DFT results

- Ti2FePd9 (No. 123): r²SCAN energy above hull 0.0 meV/atom, cohesive energy 4.75 eV/atom, states at Fermi level 0.26 per eV per atom, unenhanced Sommerfeld coefficient 7.2 mJ/(mol K²), density 10.48 g/cm³
- AgSnGeS4 (No. 74): r²SCAN energy above hull 101 meV/atom, cohesive energy 3.41 eV/atom, states at Fermi level 0.40 per eV per atom, unenhanced Sommerfeld coefficient 6.65 mJ/(mol K²), density 4.68 g/cm³, formation energy with spin-orbit coupling -0.290 eV/atom
- CaNi2Si2 (No. 129): r²SCAN energy above hull 20 meV/atom, cohesive energy 4.78 eV/atom, states at Fermi level 0.49 per eV per atom, unenhanced Sommerfeld coefficient 5.80 mJ/(mol K²), density 4.75 g/cm³
- Zr2Sn (No. 129): r²SCAN energy above hull 43 meV/atom, cohesive energy 5.40 eV/atom, states at Fermi level 0.60 per eV per atom, unenhanced Sommerfeld coefficient 4.23 mJ/(mol K²), density 7.23 g/cm³, formation energy with spin-orbit coupling -0.522 eV/atom
- MoNiPd4 (No. 10): r²SCAN energy above hull 72 meV/atom, cohesive energy 4.46 eV/atom, states at Fermi level 0.83 per eV per atom, unenhanced Sommerfeld coefficient 11.76 mJ/(mol K²), density 11.28 g/cm³
- LaScFe2Ge2C (No. 8): r²SCAN energy above hull 92 meV/atom, cohesive energy 5.13 eV/atom, states at Fermi level 0.24 per eV per atom, unenhanced Sommerfeld coefficient 3.92 mJ/(mol K²), density 6.35 g/cm³
- NbSb2 (C2/m): r²SCAN energy above hull 0.0 meV/atom, cohesive energy 4.16 eV/atom, states at Fermi level 0.12 per eV per atom, unenhanced Sommerfeld coefficient 0.84 mJ/(mol K²), density 8.13 g/cm³, formation energy with spin-orbit coupling -0.319 eV/atom; vs lab value: density = 8.22 g/cm³ (monoclinic)
- TaNb14V (No. 123): r²SCAN energy above hull 19 meV/atom, cohesive energy 6.41 eV/atom, states at Fermi level 1.18 per eV per atom, unenhanced Sommerfeld coefficient 44.5 mJ/(mol K²), density 8.91 g/cm³, formation energy with spin-orbit coupling 0.005 eV/atom
- BaAg3In (No. 107): r²SCAN energy above hull 46 meV/atom, cohesive energy 2.86 eV/atom, states at Fermi level 0.40 per eV per atom, unenhanced Sommerfeld coefficient 4.75 mJ/(mol K²), density 7.30 g/cm³
- Tl3BiPu3Se8 (No. 166): r2SCAN+rVV10 energy above hull 29 meV/atom, cohesive energy 4.00 eV/atom, states at Fermi level 0.74 per eV per atom, unenhanced Sommerfeld coefficient 26.2 mJ/(mol K²), density 7.80 g/cm³, formation energy with spin-orbit coupling -1.129 eV/atom
- ScMn4Al8 (I4/mmm): r²SCAN energy above hull 17 meV/atom, cohesive energy 3.86 eV/atom, states at Fermi level 0.28 per eV per atom, unenhanced Sommerfeld coefficient 8.5 mJ/(mol K²), density 4.10 g/cm³
- Mn4Co3Ni (P4/mmm): r²SCAN energy above hull 50 meV/atom, cohesive energy 4.14 eV/atom, states at Fermi level 0.64 per eV per atom, unenhanced Sommerfeld coefficient 12.08 mJ/(mol K²), density 8.07 g/cm³
- Fe14RuIr (No. 65): r²SCAN energy above hull 8 meV/atom, cohesive energy 4.96 eV/atom, states at Fermi level 0.68 per eV per atom, unenhanced Sommerfeld coefficient 25.6 mJ/(mol K²), density 9.17 g/cm³, formation energy with spin-orbit coupling -0.040 eV/atom
- TbNi4Si (No. 65): r²SCAN energy above hull 0.0 meV/atom, states at Fermi level 0.59 per eV per atom, unenhanced Sommerfeld coefficient 8.34 mJ/(mol K²), density 8.78 g/cm³
- ZnIn2Ga (No. 123): r²SCAN energy above hull 130 meV/atom, cohesive energy 2.16 eV/atom, states at Fermi level 0.39 per eV per atom, unenhanced Sommerfeld coefficient 3.68 mJ/(mol K²), density 7.17 g/cm³
- Ti2NiN (No. 63): r²SCAN energy above hull 81 meV/atom, cohesive energy 5.85 eV/atom, states at Fermi level 0.81 per eV per atom, unenhanced Sommerfeld coefficient 7.64 mJ/(mol K²), density 6.04 g/cm³